rev-vdW-DF2 gives F2 Ge2 O1 (#12) (-1.5% biaxial (001) strain at constant perpendicular cell length) a strain-induced change in total energy of 1.681 meV per atom and a direction-averaged in-plane stress σ<sub>ip</sub> (positive for tension) of -0.614 GPa.

HSE06@PBE gives indium aluminum nitride (In<sub>2</sub>AlN<sub>3</sub>) (#164) (shear strain of +1.5% between the [0001] and [11-20] directions) a computed bandgap energy of 2.19 eV.

DFT-r2SCAN gives La2CuTiO6 (P21/c) a D<sub>calc</sub> of 6.54 g cm⁻³, an energy relative to competing phases of 27 meV per atom and a cohesive energy of 6.42 eV/atom.

DFT-r2SCAN gives La1 Li1 Na2 O8 V2 (#164) a V/N of 12.7 Å³ per atom.

MACE-MPA-0 (machine-learned potential) gives L12 Ni<sub>3</sub>Ge (uniaxial strain ∥ [111]: +2.4%) a V/N of 11.6 Å³ per atom.

DFT-HSE06 gives potassium thallium lead sulfide (KTlPb<sub>2</sub>S<sub>3</sub>) (#6) a computed minimum direct energy gap of 1.12 eV.

DFT-r2SCAN predicts that Gd3ONSe2 (C2/m) has a largest atomic magnetic moment of 6.86 μ_B, a magnetisation μ<sub>0M</sub> of 0.00 T and an energetic preference for ferromagnetism over the lowest-lying alternative ordering of -6 meV per magnetic atom.

DFT-r2SCAN predicts that intermetallic BaGa<sub>2</sub> (#74) has a V/N of 25.8 Å³ per atom.

DFT-r2SCAN predicts that Mo1 Na1 O6 P1 (#70) has a self-trapping energy E<sub>ST</sub> for electrons of 0.97 eV, an electron polaron level below the CBM of 2.06 eV and a depth of the small electron polaron state localised on molybdenum of 2.06 eV.

diffusion Monte Carlo on cohesion (with LDA's fixed nodes) gives NaScS2 (R-3m) a DMC cohesive energy of 4.66 eV/atom.

DFT-PBEsol predicts that ordered Mg<sub>0.25</sub>Cd<sub>0.75</sub>Te (#8) has a D<sub>calc</sub> of 5.318 g cm⁻³, a mean distance to the closest neighbouring atom of 2.800 Å, an a-axis length of 16.96 Å, a lattice constant b of 4.584 Å, a c lattice constant of 7.920 Å and a β (conventional cell) of 117.8 deg.

DFT-r2SCAN predicts that AgI (Pmmn) has a D<sub>calc</sub> of 5.65 g cm⁻³, an energy relative to competing phases of 26 meV per atom and a cohesive energy of 2.35 eV/atom. Experiment gives AgI (phase not stated) a cohesive energy of 453.23 kJ/mol (enthalpy of atomisation at 298 K). Experiment gives AgI (β, wurtzite, P63mc) a density of 5.67 g/cm³.